With r²SCAN, we obtain for Cu2ScO4 (C2/c) a magnetization M of 0.00 μB per atom.

With r²SCAN, we obtain for VAsO4 (P21/c) a magnetization M of 0.33 μB per atom.

With r²SCAN, we obtain for RbBiTe2 (R-3m) a magnetization M of 0.00 μB per atom.

With r²SCAN, we obtain for CrB-type ThCo a magnetization M of 0.00 μB per atom.

Calculations on cubic Mn2RuSn (F-43m) with r2SCAN+rVV10 yield a magnetization M of 2.00 μB per atom.

With r2SCAN+rVV10, we obtain for AgAu2NbTe4 (P-42m) a magnetization M of 0.00 μB per atom.

Calculations on K2CeThTe4 (P2/m) with r2SCAN+rVV10 yield a magnetization M of 0.00 μB per atom.

Calculations on LaRh3Pd2 (P6/mmm) with r²SCAN yield a magnetization M of 0.00 μB per atom.